Compound	Space group	Functional	Result
As2 Ca1 Hf1 O8	I-4m2	DFT (r2SCAN)	magnitude of the Hf quadrupole coupling constant 780 MHz; highest-frequency Hf NQR line 167 MHz
Hf1 Ni1 S3 Sn1	Cmcm	r²SCAN+rVV10	magnitude of the Hf quadrupole coupling constant 859 MHz; highest-frequency Hf NQR line 181 MHz; principal EFG component V_zz at the Sn site 24.0 ×10²¹ V/m²; (V_xx − V_yy)/V_zz at the Sn site 0.80
Hf1 N1 Ta1	C2/m	DFT (r2SCAN)	magnitude of the Ta quadrupole coupling constant 497 MHz; highest-frequency Ta NQR line 106 MHz; principal EFG component V_zz at the N site -0.39 ×10²¹ V/m²; (V_xx − V_yy)/V_zz at the N site 0.50; magnitude of the N quadrupole coupling constant 0.194 MHz; highest-frequency N NQR line 0.170 MHz
Ge1 Nb2 Ti1	Cmcm	DFT (r2SCAN)	magnitude of the Ge quadrupole coupling constant 23.3 MHz; highest-frequency Ge NQR line 3.64 MHz
Ir1 Nb2 Pd1	P4/mmm	DFT (r2SCAN)	magnitude of the Pd quadrupole coupling constant 16.2 MHz; highest-frequency Pd NQR line 4.85 MHz
Cs1 Rb1 Te3 Zr1	C2/c	r²SCAN+rVV10	magnitude of the Rb quadrupole coupling constant 10.5 MHz; highest-frequency Rb NQR line 5.47 MHz; principal EFG component V_zz at the Zr site -4.17 ×10²¹ V/m²; (V_xx − V_yy)/V_zz at the Zr site 0.63; magnitude of the Zr quadrupole coupling constant 17.8 MHz; highest-frequency Zr NQR line 4.99 MHz
B6 Be4 O12 Se1	I-43m	DFT (r2SCAN)	magnitude of the B quadrupole coupling constant 0.040 MHz; highest-frequency B NQR line 0.020 MHz; principal EFG component V_zz at the O site -10.5 ×10²¹ V/m²; (V_xx − V_yy)/V_zz at the O site 0.54; magnitude of the O quadrupole coupling constant 6.48 MHz; highest-frequency O NQR line 1.85 MHz
Cu2 Hf1 Li2 S4	C2/m	DFT (r2SCAN)	magnitude of the Cu quadrupole coupling constant 4.56 MHz; highest-frequency Cu NQR line 2.62 MHz; principal EFG component V_zz at the Hf site 8.28 ×10²¹ V/m²; (V_xx − V_yy)/V_zz at the Hf site 0.56; magnitude of the Hf quadrupole coupling constant 675 MHz; highest-frequency Hf NQR line 140 MHz
K2 Na1 P2 Tl1	Ibam	r²SCAN+rVV10	magnitude of the Na quadrupole coupling constant 1.67 MHz; highest-frequency Na NQR line 0.848 MHz; principal EFG component V_zz at the Tl site 3.71 ×10²¹ V/m²; (V_xx − V_yy)/V_zz at the Tl site 0.26; principal EFG component V_zz at the P site -8.31 ×10²¹ V/m²; (V_xx − V_yy)/V_zz at the P site 0.01
Gd1 In1 Pt2 Si1	P4/nmm	DFT (r2SCAN)	magnitude of the In quadrupole coupling constant 98.5 MHz; highest-frequency In NQR line 16.4 MHz; principal EFG component V_zz at the Si site -1.85 ×10²¹ V/m²; (V_xx − V_yy)/V_zz at the Si site 0.00
H3 N1 Na1 O3 V1	P63	DFT (r2SCAN)	magnitude of the V quadrupole coupling constant 9.71 MHz; highest-frequency V NQR line 2.08 MHz; principal EFG component V_zz at the O site 3.84 ×10²¹ V/m²; (V_xx − V_yy)/V_zz at the O site 0.66; magnitude of the O quadrupole coupling constant 2.38 MHz; highest-frequency O NQR line 0.666 MHz
Ba2 O6 Sc2 Sr1	I4/mmm	DFT (r2SCAN)	magnitude of the Sr quadrupole coupling constant 24.5 MHz; highest-frequency Sr NQR line 4.08 MHz; principal EFG component V_zz at the Sc site 5.87 ×10²¹ V/m²; (V_xx − V_yy)/V_zz at the Sc site 0.00; magnitude of the Sc quadrupole coupling constant 31.2 MHz; highest-frequency Sc NQR line 6.69 MHz
Cu1 Mg2 Pt1	P4/mmm	DFT (r2SCAN)	magnitude of the Cu quadrupole coupling constant 5.34 MHz; highest-frequency Cu NQR line 2.67 MHz
Al1 Mn8 Nb2 Ta1	P3m1	DFT (r2SCAN)	magnitude of the Al quadrupole coupling constant 3.11 MHz; highest-frequency Al NQR line 0.830 MHz
Cu1 Mg2 N1	Cmcm	DFT (r2SCAN)	magnitude of the N quadrupole coupling constant 1.29 MHz; highest-frequency N NQR line 1.10 MHz
ordered Ba0.5Sr0.5PdIn	P-3m1	DFT (r2SCAN)	magnitude of the Sr quadrupole coupling constant 17.6 MHz; highest-frequency Sr NQR line 2.93 MHz; principal EFG component V_zz at the Pd site 6.63 ×10²¹ V/m²; (V_xx − V_yy)/V_zz at the Pd site 0.00; magnitude of the Pd quadrupole coupling constant 106 MHz; highest-frequency Pd NQR line 31.7 MHz
As2 Ni1 Ta1	P-3m1	DFT (r2SCAN)	magnitude of the Ni quadrupole coupling constant 0.575 MHz; highest-frequency Ni NQR line 0.287 MHz; principal EFG component V_zz at the As site 1.86 ×10²¹ V/m²; (V_xx − V_yy)/V_zz at the As site 0.00; magnitude of the As quadrupole coupling constant 14.0 MHz; highest-frequency As NQR line 7.00 MHz
Ca1 Cu1 Sr1	Cmcm	DFT (r2SCAN)	magnitude of the Ca quadrupole coupling constant 1.58 MHz; highest-frequency Ca NQR line 0.313 MHz; principal EFG component V_zz at the Cu site 3.02 ×10²¹ V/m²; (V_xx − V_yy)/V_zz at the Cu site 0.99; magnitude of the Cu quadrupole coupling constant 16.1 MHz; highest-frequency Cu NQR line 9.25 MHz
La1 Mg4 Pd1	Pmma	DFT (r2SCAN)	magnitude of the Pd quadrupole coupling constant 93.4 MHz; highest-frequency Pd NQR line 25.7 MHz
Ba1 Ga2 Sn3	P6/mmm	DFT (r2SCAN)	magnitude of the Ga quadrupole coupling constant 6.04 MHz; highest-frequency Ga NQR line 3.02 MHz; principal EFG component V_zz at the Sn site 7.14 ×10²¹ V/m²; (V_xx − V_yy)/V_zz at the Sn site 0.46
MgZrPt2Sb2	I-42d	DFT (r2SCAN)	magnitude of the Zr quadrupole coupling constant 0.597 MHz; highest-frequency Zr NQR line 0.179 MHz; principal EFG component V_zz at the Sb site -8.12 ×10²¹ V/m²; (V_xx − V_yy)/V_zz at the Sb site 0.77; magnitude of the Sb quadrupole coupling constant 107 MHz; highest-frequency Sb NQR line 29.3 MHz
Cu1 Ga1 Sr1 Zn1	R3m	DFT (r2SCAN)	magnitude of the Cu quadrupole coupling constant 31.9 MHz; highest-frequency Cu NQR line 15.9 MHz; principal EFG component V_zz at the Zn site 8.10 ×10²¹ V/m²; (V_xx − V_yy)/V_zz at the Zn site 0.00; magnitude of the Zn quadrupole coupling constant 23.9 MHz; highest-frequency Zn NQR line 7.17 MHz
Ge1 Sn1 Sr1 Zn2	I4mm	DFT (r2SCAN)	magnitude of the Zn quadrupole coupling constant 6.53 MHz; highest-frequency Zn NQR line 1.96 MHz; principal EFG component V_zz at the Sn site 11.1 ×10²¹ V/m²; (V_xx − V_yy)/V_zz at the Sn site 0.00; principal EFG component V_zz at the Ge site 7.02 ×10²¹ V/m²; (V_xx − V_yy)/V_zz at the Ge site 0.00
MnCrS4	P2/m	r²SCAN+rVV10	magnitude of the Cr quadrupole coupling constant 1.25 MHz; highest-frequency Cr NQR line 0.658 MHz